DFT results

According to LDA, hexagonal boron nitride has a volume of the unit cell of 34.81 Å³ and a number of atoms in the cell of 4. At the PET-OMAD-S (machine-learned potential) level, hexagonal Ti₂In (P6₃/mmc, no. 194) shows a volume of the conventional unit cell of 107.5 Å³, a number of formula units Z of 2 and a volume per atom of 17.92 Å³.